When mobile electrons in La3InO6 (#36) is calculated with r²SCAN + SOC, the Seebeck coefficient at 600 K (doping 1e+18 per cm³) is -514 μV/K, the Seebeck coefficient at 600 K (doping 1e+19 per cm³) is -318 μV/K, the Seebeck coefficient at 600 K (doping 1e+20 per cm³) is -140 μV/K and the Seebeck coefficient at 600 K (doping 1e+21 per cm³) is -33 μV/K. When Fe3Co5 (#229) is calculated with DFT (r2SCAN), the magnetisation is 2.35 T and the spin polarisation at Fermi level is -55 %.